When cubic calcium metasilicate perovskite (space group No. 221) is calculated with DFT (LDA), the volume of the unit cell is 43.96 Å³ and the number of formula units Z is 1.